Computed values

HSE06 run on Nb2P4O15 (P2_1), 1s core orbital of oxygen finished: binding energy below the valence band edge = 527.79 eV
HSE06 run on MgIn2GeN4 (I-42m), 1s core orbital of nitrogen finished: binding energy below the valence band edge = 394.24 eV
r²SCAN run on Al6Ge5 (R-3c), 3d core orbital of germanium, reference: germanium, in space group 227 finished: binding energy below the valence band edge = 28.47 eV, core-level shift = -0.89 eV, core-level shift in the initial-state approximation = -0.78 eV, final-state relaxation component of ΔBE = -0.11 eV
HSE06 run on In7GaP8 (F-43m), Ga 2p3/2 core level finished: binding energy below the valence band edge = 1113.64 eV
HSE06 run on ZnV2O4 (I4_1/a), 2p3/2 core orbital of zinc finished: binding energy below the valence band edge = 1017.68 eV
HSE06 run on rhombohedral BaTiO3 (R3m), Ti 2p3/2 core level finished: binding energy below the valence band edge = 455.28 eV